Calculated properties

Compound & Space group & Case & Functional & 589 nm refractive index with excitonic contributions included & experiment \\
\hline
K2TaNbO6 & Cm & - & G0W0+BSE & 2.352 & KTa0.5Nb0.5O3 (alloy): refractive index 2.275 (film, at 488 nm) \\
BeRbBr$_3$ & Cmc2$_1$, #36 & - & G0W0+BSE & 1.766 & - \\
Hf$_2$SrBaO$_6$ & R3, #146 & [0001], [11$\bar{2}$0] shear strain component = +0.75% & HSE06+BSE & 2.029 & - \\
Al$_2$ZnO$_4$ spinel & - & -0.5% (001) biaxial strain & HSE06+BSE & 1.832 & unstrained Al2ZnO4 (Fd-3m): refractive index 1.78 (single crystal, at 589 nm, 298 K) \\
Ba3SrO4 & Cmmm & - & HSE06+BSE & 2.095 & - \\
Ruddlesden-Popper ZrBa$_2$O$_4$ & - & - & HSE06+BSE & 2.160 & - \\
SnMg$_6$O$_8$ & Fm$\bar{3}$m, #225 & - & HSE06+BSE & 1.817 & - \\
Hf$_2$BiNaO$_6$ & R3, #146 & under uniaxial strain of +3% in the [11$\bar{2}$0] direction, other dimensions fixed & HSE06+BSE & 2.318 & - \\
GaGeO$_3$ & P$\bar{3}$1m, #162 & - & HSE06+BSE & 1.971 & - \\
RuCaSrH$_6$ & F$\bar{4}$3m, #216 & - & G0W0+BSE & 2.115 & - \\